Compound, Symmetry, Functional, Result
Ca2NiPt3As4, "P-4m2, tetragonal", DFT (r2SCAN), mean Bader basin volume (Ca) 13.7 Å³; mean Bader basin volume (Ni) 14.6 Å³; mean Bader basin volume (Pt) 23.0 Å³; mean Bader basin volume (As) 18.8 Å³
Sc3GaCN, "P-3m1, trigonal", DFT (r2SCAN), mean Bader basin volume (Sc) 10.2 Å³; mean Bader basin volume (Ga) 28.4 Å³; mean Bader basin volume (C) 16.6 Å³; mean Bader basin volume (N) 14.7 Å³
ZnSnP14, "Pnma, orthorhombic", DFT (r2SCAN), mean Bader basin volume (Zn) 15.4 Å³; mean Bader basin volume (Sn) 26.7 Å³; mean Bader basin volume (P) 21.3 Å³
Mn(SeO3)2, "P21/c, monoclinic", r2SCAN+U, mean Bader basin volume (Mn) 6.6 Å³; mean Bader basin volume (Se) 15.3 Å³; mean Bader basin volume (O) 14.7 Å³
FrPtIO6, P312, DFT (r2SCAN), mean Bader basin volume (Fr) 42.1 Å³; mean Bader basin volume (Pt) 12.9 Å³; mean Bader basin volume (I) 9.1 Å³; mean Bader basin volume (O) 15.1 Å³
NaLi6SbO6, "R-3m, rhombohedral", DFT (r2SCAN), mean Bader basin volume (Na) 10.0 Å³; mean Bader basin volume (Li) 2.9 Å³; mean Bader basin volume (Sb) 9.1 Å³; mean Bader basin volume (O) 16.7 Å³
CsTlSO4, Cmcm, DFT (r2SCAN), mean Bader basin volume (Cs) 34.0 Å³; mean Bader basin volume (Tl) 31.6 Å³; mean Bader basin volume (S) 3.6 Å³; mean Bader basin volume (O) 17.0 Å³
C5H4OS3, "P21/c, monoclinic", r2SCAN+rVV10, mean Bader basin volume (C) 8.8 Å³; mean Bader basin volume (H) 5.6 Å³; mean Bader basin volume (O) 17.8 Å³; mean Bader basin volume (S) 24.1 Å³
BaY2CoO5, Pnma, r2SCAN+U, mean Bader basin volume (Ba) 22.8 Å³; mean Bader basin volume (Y) 12.1 Å³; mean Bader basin volume (Co) 9.8 Å³; mean Bader basin volume (O) 13.5 Å³
Hf4GeSiC2, "P-6m2, hexagonal", DFT (r2SCAN), mean Bader basin volume (Hf) 13.0 Å³; mean Bader basin volume (Ge) 23.1 Å³; mean Bader basin volume (Si) 22.4 Å³; mean Bader basin volume (C) 13.8 Å³
C16H18Br2N2NiO2S4, "P-1, triclinic", r2SCAN+rVV10, mean Bader basin volume (N) 11.9 Å³; mean Bader basin volume (H) 6.6 Å³; mean Bader basin volume (Ni) 10.1 Å³; mean Bader basin volume (C) 9.9 Å³; mean Bader basin volume (O) 12.9 Å³; mean Bader basin volume (S) 28.7 Å³
Ba2AlTaS6, "R-3m, rhombohedral", DFT (r2SCAN), mean Bader basin volume (Ba) 26.4 Å³; mean Bader basin volume (Al) 4.4 Å³; mean Bader basin volume (Ta) 11.6 Å³; mean Bader basin volume (S) 27.0 Å³
TiPt, "P21/m, monoclinic", DFT (r2SCAN), mean Bader basin volume (Ti) 9.7 Å³; mean Bader basin volume (Pt) 21.4 Å³
Bi6FeNb3O18, "P1, triclinic", r2SCAN+U, mean Bader basin volume (Bi) 18.3 Å³; mean Bader basin volume (Fe) 8.1 Å³; mean Bader basin volume (Nb) 9.3 Å³; mean Bader basin volume (O) 13.2 Å³
paraelectric hexagonal YMnO3, "P63/mmc, hexagonal", r2SCAN+U, mean Bader basin volume (Y) 12.0 Å³; mean Bader basin volume (Mn) 9.4 Å³; mean Bader basin volume (O) 13.7 Å³
RhPt2Au, "R-3m, rhombohedral", DFT (r2SCAN), mean Bader basin volume (Rh) 13.9 Å³; mean Bader basin volume (Pt) 16.1 Å³; mean Bader basin volume (Au) 16.1 Å³
Ba5Pd2Bi, "I4/mcm, tetragonal", DFT (r2SCAN), mean Bader basin volume (Ba) 33.8 Å³; mean Bader basin volume (Pd) 38.0 Å³; mean Bader basin volume (Bi) 59.4 Å³
C14H14Cl2Zr, "C2/c, monoclinic", r2SCAN+rVV10, mean Bader basin volume (Zr) 12.4 Å³; mean Bader basin volume (C) 11.1 Å³; mean Bader basin volume (H) 6.5 Å³; mean Bader basin volume (Cl) 32.5 Å³
Ac2HgS4, "C2/m, monoclinic", r2SCAN+rVV10, mean Bader basin volume (Hg) 30.8 Å³; mean Bader basin volume (Ac) 24.8 Å³; mean Bader basin volume (S) 32.2 Å³
cotunnite-type CaF2, -, DFT (r2SCAN), mean Bader basin volume (Ca) 11.1 Å³; mean Bader basin volume (F) 12.9 Å³
NaAl(SeO4)2, "C2/m, monoclinic", DFT (r2SCAN), mean Bader basin volume (Na) 9.0 Å³; mean Bader basin volume (Al) 3.2 Å³; mean Bader basin volume (Se) 8.1 Å³; mean Bader basin volume (O) 15.3 Å³
K3Ce2USe6, "C2/m, monoclinic", r2SCAN+rVV10, mean Bader basin volume (K) 21.6 Å³; mean Bader basin volume (Ce) 21.6 Å³; mean Bader basin volume (U) 22.9 Å³; mean Bader basin volume (Se) 40.0 Å³
Fe3Se8, R-3, DFT (r2SCAN), mean Bader basin volume (Fe) 11.4 Å³; mean Bader basin volume (Se) 24.5 Å³
C16H14N2O10, "P-1, triclinic", r2SCAN+rVV10, mean Bader basin volume (C) 9.0 Å³; mean Bader basin volume (H) 3.4 Å³; mean Bader basin volume (O) 16.4 Å³; mean Bader basin volume (N) 14.9 Å³